Computed values

- CNAS (Al<sub>3</sub>Ca<sub>3</sub>NbO<sub>14</sub>Si<sub>2</sub>): HSE06 calculated band gap 5.69 eV
- hexagonal La2O3 (P-3m1), Ge on La's site next to interstitial H: HSE06 (remark: the host may rearrange around Ge_La–H_i(-2)) net spin moment (charge -2) 0 μB
- LaSe<sub>4</sub>Sr<sub>2</sub>Y (P2/m, monoclinic): r2SCAN+rVV10 interband ε2 (3 eV) 0.72, interband ε2 (5 eV) 6.0
- Er3CuAu2Al3 (P-62m, no. 189): r²SCAN mean energy of a set of vacancies 1.80 eV
- Be<sub>2</sub>MgTe<sub>5</sub>Zn<sub>2</sub> (R3m, rhombohedral): PBEsol static dielectric constant 9.7
- ordered Sr<sub>0.5</sub>Ca<sub>0.5</sub>Pt (P-6m2, hexagonal): r²SCAN field gradient Vzz (Sr) 6.38 ×10²¹ V/m², field gradient's asymmetry (Sr) 0.00, quadrupole coupling size (Sr) 47.1 MHz, highest NQR line (Sr) 7.85 MHz, field gradient Vzz (Ca) 2.69 ×10²¹ V/m², field gradient's asymmetry (Ca) 0.00
- aeschynite-type CrO<sub>6</sub>WY: r2SCAN+U elastic constant (C11) 294 GPa, elastic constant (C12) 133 GPa, elastic constant (C13) 75.0 GPa, elastic constant (C22) 299 GPa, elastic constant (C23) 113 GPa, elastic constant (C33) 404 GPa
- Al<sub>3</sub>Hf<sub>2</sub> (Fdd2, orthorhombic): r²SCAN reflectance (450 nm) 48 %, reflectance (550 nm) 51 %, reflectance (633 nm) 53 %, reflectance (650 nm) 53 %
- Cu<sub>2</sub>NaS<sub>4</sub>V (P-42m, tetragonal), +1.2% strain applied along the [110] axis: HSE06 mean transverse strain -0.318 %
- Al<sub>2</sub>GaP<sub>3</sub> (Cc, monoclinic), (13-3) slab: r²SCAN surface energy 1.00 J/m2
- AuSnTe (P2<sub>1</sub>3, cubic): r2SCAN+rVV10 states at the Fermi level per eV per atom of its element (Au 5d) 0.17, states at the Fermi level per eV per atom of its element (Sn 5s) 0.13, states at the Fermi level per eV per atom of its element (Sn 5p) 0.19, states at the Fermi level per eV per atom of its element (Te 5s) 0.021, states at the Fermi level per eV per atom of its element (Te 5p) 0.49
- F<sub>6</sub>IrNaNi (P-31c, trigonal): HSE06 calculated least direct gap 4.46 eV, calculated band gap with spin-orbit coupling 4.12 eV